Simulation summary

DFT-r2SCAN run on Heusler ScPd2In (space group Fm-3m), (211) surface finished: E_surf = 1.4 J/m²
DFT-HSE06 run on AlCoNiPt(11-20) slab (space group R3m, #160), 8.1 Å thick layer (remark: doubtful) finished: work function Φ = 4.3 eV
DFT-r2SCAN run on C3Hf4Nb2Sn3 (space group C2/c, #15) finished: DOS(EF) = 0.37 per eV per atom
DFT-r2SCAN run on CsAgSnCl6 (space group P312) finished: r2SCAN gap without SOC = 2.27 eV
DFT-r2SCAN run on PRhTe (space group Pbca, #61), calculated at 600 K finished: a-axis lattice thermal conductivity of a single 100 nm grain = 6.1 W/(m K), phonon thermal conductivity in the b direction inside one 100 nm grain = 6.7 W/(m K), lattice thermal conductivity κL of an individual 100 nm crystallite along the c axis = 4.9 W/(m K)
r²SCAN+rVV10 run on Pna21 ZnGeN2(010) on F-43m ZnSe(110) finished: work of interfacial separation = 0.86 J/m², minimum interfacial distance = 2.00 Å, interface dipole = 0.03 eV
DFT-r2SCAN run on O2Pr2Te (space group I4/mmm, #139) finished: dimensionless Fröhlich coupling strength for electrons = 3.39, polaron binding energy for electrons = 120 meV, electron effective mass including polaronic renormalisation = 4.3 m_0, Fröhlich α (holes) = 2.05, polaronic binding energy of a hole = 71 meV, hole polaron effective mass = 0.94 m_0
DFT-HSE06 run on Ca5O13P3 (space group P63/m, #176) finished: calculated Eg (direct) = 3.39 eV
DFT-r2SCAN run on BaGaHSi (space group P3m1, #156) finished: me* (DOS) = 1.4 m_0, Nc at 300 K = 4e+19 per cm³, E_CB2 − E_CB1 = 1.41 eV, mh* = 0.59 m_0, valence band DOS mass = 1.1 m_0, effective density of states in the valence band at 300 K = 2.8e+19 per cm³
r²SCAN+rVV10 with HSE06 band edges run on In2Se3TeZn (space group P1, #1), N dopant on a Te site (N_{Te}), at the chemical potential limit most favorable to the defect (remark: further charges may be stable) finished: defect formation energy at the valence band maximum (q = 0) = 3.16 eV, defect formation energy at the valence band maximum (q = -1) = 3.70 eV
r²SCAN+rVV10 run on NaGaTeSe (space group Cc) finished: 4s orbital population per Ga atom (occupied states) = 1.1, barycentre of the filled part of the Ga 4s band referenced to the valence band edge Ev = -6.83 eV, 4p orbital population per Ga atom (occupied states) = 1.8, 5s orbital population per Te atom (occupied states) = 1.7, barycentre of the filled part of the Te 5s band referenced to the valence band edge Ev = -10.36 eV, 5p orbital population per Te atom (occupied states) = 4.6
r²SCAN+rVV10 shifted to the HSE06 gap run on As4CaIn2Sr2 (space group C2/m, #12) finished: refractive index at 589 nm at 8° to the c axis = 3.80, refractive index nb at 589 nm = 3.60, refractive index at 589 nm nearly normal to the bc plane = 4.03